mBEEF gives NbVMo₂ (space group P4/mmm, #123) a conventional cell volume of 61.11 Å³, a number of formula units Z of 1 and a volume per atom of 15.28 Å³.
DFT-r2SCAN predicts that MgGa2 (space group P6/mmm) has a conventional cell volume (3 atoms) of 54.27 Å³.
PBE+D3(BJ) predicts that HfS₂ (space group P6₃mc, #186) has a conventional cell volume of 131.8 Å³, a number of formula units Z of 2 and a volume per atom of 21.96 Å³.
r2SCAN+U+rVV10 gives LiFeBr₄ (space group I-4, #82) a conventional cell volume (Z = 2) of 355.1 Å³ and a volume per atom of 29.59 Å³.
PET-MAD-S 1.6 (machine-learned potential) predicts that ordered In₀.₇₅Ga₀.₂₅N (space group Cm, #8) has a conventional cell volume (16 atoms) of 231.2 Å³.
DFT-PBEsol predicts that Ba₂AuIn₃ (space group Cm, #8) has a conventional cell volume (12 atoms) of 355.4 Å³.
DFT-r2SCAN predicts that TiCo₂P₂ (space group P-3m1, #164) has a conventional cell volume (5 atoms) of 64.08 Å³.
MACE-MPA-0 (machine-learned potential) predicts that CuPt₃Al₈ (space group Pm-3m, #221) has a conventional cell volume (Z = 1) of 204.7 Å³.
DFT-r2SCAN gives Nb8Fe (space group Fmmm) a conventional cell volume (36 atoms) of 622.1 Å³.
DFT-r2SCAN predicts that InAl(PO4)2 (space group C2/m) has a conventional cell volume of 259.9 Å³ and a number of formula units Z of 2.
HSEsol gives BaNiF4 (space group Cmc21) a conventional cell volume (24 atoms) of 340.6 Å³.
DFT-r2SCAN gives Ta₂MnPd₉ (space group P4/mmm, #123) a conventional cell volume (12 atoms) of 181.7 Å³ and a volume per atom of 15.14 Å³.
r2SCAN, at 300 K with vibrations predicts that filled skutterudite CeFe4P12 (space group Im-3) has a conventional cell volume of 471.9 Å³ and a number of atoms in the cell of 34.
vdW-DF2 predicts that Cu3Au-type ZrPt₃ has a conventional cell volume (Z = 1) of 72.33 Å³.
DFT-HSE06 gives Sr₂HFCl₂ (space group P-4m2, #115) a conventional cell volume of 119.4 Å³ and a number of formula units Z of 1.
DFT-HSE06 gives Hg₂Zn₃SeS₂Te₂ (space group Cm, #8) a conventional cell volume (20 atoms) of 526.1 Å³ and a volume per atom of 26.31 Å³.
DFT-HSE06 predicts that Na₂BrI (space group R-3m, #166) has a conventional cell volume (hexagonal axes) of 363.0 Å³ and a number of formula units Z of 3.
DFT-r2SCAN gives Y2MgCo2 (space group Immm) a conventional cell volume of 202.1 Å³ and a number of formula units Z of 2.
DFT-PBEsol gives pyrite-type PtAs₂ a conventional cell volume (12 atoms) of 213.8 Å³.
r2SCAN+U predicts that Sr₃BiFe₂O₉ (space group P-3m1, #164) has a conventional cell volume (Z = 1) of 190.3 Å³ and a volume per atom of 12.69 Å³.
r2SCAN+U gives AgVF₅ (space group C2/c, #15) a conventional cell volume of 410.5 Å³ and a number of atoms in the cell of 28.
DFT-HSE06 gives TaRuPt₄ (space group F-43m, #216) a conventional cell volume of 384.7 Å³, a number of atoms in the cell of 24 and a volume per atom of 16.03 Å³.
DFT (LDA) predicts that PtNiGe₂ (space group Pmn2₁, #31) has a conventional cell volume (8 atoms) of 116.5 Å³.
SOGGA gives TiIrRh₂ (space group P4/mmm, #123) a conventional cell volume (Z = 1) of 54.83 Å³ and a volume per atom of 13.71 Å³.